Formula & Symmetry & Theory & Volume of the conventional unit cell (Z = 16) [Å³] \\
\hline
beta-CdTeO3 & Pnma & r2SCAN meta-GGA & 1207 \\